Calculated properties

| Formula | Space group | System | Method | Remark | Result |
|---|---|---|---|---|---|
| triclinic C5H17N2NaO11P2 | P-1 | - | r²SCAN+rVV10 | - | minimum O–H interatomic distance 0.97 angstrom; minimum N–H interatomic distance 1.04 angstrom; minimum C–H interatomic distance 1.08 angstrom; C–C nearest-neighbor distance 1.37 angstrom; minimum C–O interatomic distance 1.42 angstrom; minimum P–O interatomic distance 1.50 angstrom |
| TiP2S6 | Fdd2 | - | r2SCAN meta-GGA | - | bulk modulus divided by modulus of rigidity 1.97; longitudinal speed of sound 3.29 km s⁻¹; shear wave velocity 1.81 km s⁻¹; average speed of sound 2.02 km s⁻¹; Debye temperature TD 202 K; minimum lattice contribution to the thermal conductivity 0.43 W m-1 K-1 |
| monoclinic Sr8As2N3 | C2/m | - | r²SCAN+rVV10 | - | DOS(EF) 0.098 per eV per atom |
| trigonal potassium indium tungstate | P-3m1 | with the lattice vectors of RbInW2O8 | DFT (PBEsol) | - | minimum optical phonon frequency ω_min at the Γ point (imaginary modes negative) 22.60 cm^-1; average ε∞ 2.850; n∞ (orientational average) 1.688; extraordinary minus ordinary refractive index -0.043 |
| monoclinic Li4Sr3Si2 | C2/m | - | optB88-vdW | doubtful: it includes the strain energy of another functional's geometry | E_f -0.28 eV/atom |
| CaN | C2/m | at 300 K | r2SCAN meta-GGA | - | frequency ω at which the normalized cumulative κL reaches 50% 92 cm^-1; frequency ω at which the normalized cumulative κL reaches 90% 228 cm^-1 |
| In2Ga2Al3P7 | R3m | - | r2SCAN meta-GGA | - | lattice parameter a 3.951 angstrom; length of lattice vector c 68.03 angstrom; density 3.612 g cm⁻³; average nearest-neighbor distance ⟨dNN⟩ 2.387 angstrom |
| hexagonal Hg2KO2I | P6_222 | T/K = 300 | r²SCAN+rVV10 | - | 100 × F_cubic/F_harmonic at classical thermal displacements 20; 4ph percentage of the scattering rate of heat-carrying modes 24; percent of lattice heat conduction due to interband phonon tunneling 25 |
| trigonal Ga6Au3Sr2 | P31m | neutral Au vacancy, relative to the pure elements, supercell of 33 atoms | DFT-LDA | doubtful: it includes the strain energy of another functional's geometry | formation energy 1.51 eV |
| rhombohedral RhSc3O6 | R-3 | Ir substituting for Rh | r²SCAN, against HSE06's band edges | - | position of the defect's donor level below E_CBM 2.79 eV; acceptor CTL w.r.t. VBM 2.96 eV; min(ET − EV, EC − ET) for the deepest defect level 1.06 eV |
| tetragonal ZnSrAsF | P4/nmm | - | r2SCAN meta-GGA | - | high-frequency dielectric constant 6.84; phonon contribution to the static permittivity 8.90; index of refraction 2.62; n_max − n_min 0.675; reflectivity below the band gap 0.200; electronic dipole polarizability 12.1 Å³ per formula unit |
| trigonal Ga15SbS16 | P3m1 | - | HSE06+D3 | - | E_f -0.65 eV/atom |